According to HSE, interstitial Mo (Mo$_{i}$) diffusion in β-gallium oxide (C2/m) (4+ charge state, unpaired electrons: 2) (remark: r2SCAN's barrier changed by +0.31 eV from the smaller supercell to the larger, so it may not be converged in the cell's size; In r2SCAN a form with the displaced host atom further from the guest, or the host further rearranged, lies up to 0.3 eV below the lowest compact form) has a migration energy along [0 0 1] of 1.36 eV.
According to GGA-PBEsol, NaLiMgS$_{2}$ (P3m1) has an elastic constant C$_{33}$ of 52.28 GPa, an elastic constant C$_{44}$ of 21.27 GPa, a Poisson's ratio (Hill) of 0.256, a longitudinal wave speed c$_{L}$ in a polycrystal of 5.762 km/s, a v$_{t}$ (polycrystal) of 3.300 km/s and a Debye temperature derived from elastic moduli of 407.3 K.
At the r²SCAN level, Ni$_{12}$GeB$_{5}$ (Immm) shows an electric field gradient V$_{zz}$ at Ge of -4.73 ×10²¹ V/m², a Ge-site field-gradient asymmetry parameter of 0.77, a magnitude of the Ge quadrupole coupling constant of 22.4 MHz and a highest Ge NQR frequency of 3.55 MHz.
According to r²SCAN, LaSc$_{2}$MgCu$_{4}$ (R$\bar{3}$m) has a ratio of absorption cross-section to particle volume for a small sphere suspended in water at wavelengths of 400 to 700 nm of 26 μm²/μm³ and a ratio of absorption cross-section to particle volume for a small sphere suspended in water at wavelengths of 700 to 1350 nm of 4.6 μm²/μm³.
According to r2SCAN+rVV10, Hg substituting for Zn (HgZn) (4-fold site) in CrZnSF$_{5}$ (P1) (on 1 of 4 sublattice sites) has a total magnetization of the cell of 12 μB and a maximum local spin moment of 2.534 μB.
According to GGA-PBEsol, CoNiGe$_{4}$ (R$\bar{3}$m) has an elastic constant C$_{33}$ of 199.6 GPa, an elastic constant C$_{44}$ of 44.47 GPa, a Poisson's ratio (Hill) of 0.342, a longitudinal wave speed c$_{L}$ in a polycrystal of 5.031 km/s, a v$_{t}$ (polycrystal) of 2.468 km/s and a Debye temperature derived from elastic moduli of 336.2 K.
According to r²SCAN, Cs3Al2F9 (P63/mmc) has a vibrational free energy F$_{vib}$ at T = 50 K of 50 meV per atom, a vibrational free energy F$_{vib}$ at T = 100 K of 46 meV per atom, a vibrational free energy F$_{vib}$ at T = 200 K of 29 meV per atom, a vibrational free energy F$_{vib}$ at T = 298 K of 3 meV per atom, a vibrational free energy F$_{vib}$ at T = 600 K of -115 meV per atom and a vibrational free energy F$_{vib}$ at T = 1000 K of -327 meV per atom.
According to r²SCAN, CsSb(PO$_{4}$)$_{2}$ (P$\bar{3}$) (calculated at 300 K) has a cutoff frequency for 50% of the phonon heat transport of 58 cm^-1 and a cutoff frequency for 90% of the phonon heat transport of 259 cm^-1.
At the r²SCAN level, Sr$_{3}$Ga$_{4}$Ge$_{4}$ (C2/m) shows a modulus of elasticity in shear of 31.5 GPa, a modulus of elasticity of 78.6 GPa, a Poisson's coefficient ν of 0.25, a mass density of 5.31 g/cm^3, an inverse volume compressibility of 51.2 GPa and a universal anisotropy index A^U of 0.48.
According to r²SCAN, ZrMn$_{2}$BC (Cmcm) has an unscreened plasma frequency of 2.43 eV, a root-mean-square Fermi velocity of 2.41 ×10⁵ m/s, a ρ$_{0λ}$ product of 21.6 ×10⁻¹⁶ Ω m², a lowest free-carrier plasma energy of 1.44 eV, a max. plasma freq. of 2.91 eV and a product of bulk resistivity and mean free path (ρ$_{0λ}$) along the optimal axis of 16.3 ×10⁻¹⁶ Ω m².
According to r²SCAN, Zr6CuGa2 (P-62m) has a mean atoms-in-molecules (AIM) basin volume for Zr of 18.7 Å³, a mean atoms-in-molecules (AIM) basin volume for Cu of 21.3 Å³ and a mean atoms-in-molecules (AIM) basin volume for Ga of 24.3 Å³.
According to r2SCAN+rVV10 with HSE06 band edges, 1L-SiH/1L-MgAl$_{2}$S$_{4}$ (remark: this method failed a lab check: barrier for holes) has a band offset VBM(MgAl$_{2}$S$_{4}$) − VBM(SiH) of -0.379 eV.
At the r²SCAN level, DyCdGa (P$\bar{6}$2m) shows a per-atom electron population of the occupied Dy(5d) states of 2.2, a dysprosium 5d band centre (filled states only, Fermi level at zero) of -2.27 eV, a per-atom electron population of the occupied Cd(4d) states of 9.9, a cadmium 4d band centre (filled states only, Fermi level at zero) of -9.44 eV, a per-atom electron population of the occupied Ga(4s) states of 1.3 and a gallium 4s band centre (filled states only, Fermi level at zero) of -6.64 eV.
According to r²SCAN, BaMnGe$_{2}$S$_{6}$ (C2/c) has a shortest Ge–S distance of 2.18 Å, a shortest Mn–S distance of 2.55 Å and a shortest Ba–S distance of 3.16 Å.
According to LAK, SrH$_{2}$PbO$_{2}$BrCl (Cm) (remark: doubtful: it includes the strain energy of another functional's geometry) has an energy of mixing ΔE$_{mix}$ (reference states: SrH$_{2}$PbO$_{2}$Br$_{2}$ and SrH$_{2}$PbO$_{2}$Cl$_{2}$, both in space group Cm) of 3.823 meV per atom.
According to r2SCAN+rVV10, PtTeBr$_{2}$ (P$\bar{1}$) has an elastic constant C$_{44}$ of 15.1 GPa, an elastic constant C$_{55}$ of 16.8 GPa, an elastic constant C$_{66}$ of 16.9 GPa, an elastic constant C$_{14}$ of -5.3 GPa, an elastic constant C$_{15}$ of -2.0 GPa and an elastic constant C$_{16}$ of -12.2 GPa.